r2SCANh predicts that trigonal Li18Hf8TiN18 (#164) has a volume of the unit cell of 437.4 Å³, a number of atoms in the cell of 45 and a volume per atom of 9.720 Å³.

vdW-DF-cx gives Pt4Sn (I4/m) a volume of the unit cell (Z = 2) of 161.7 Å³.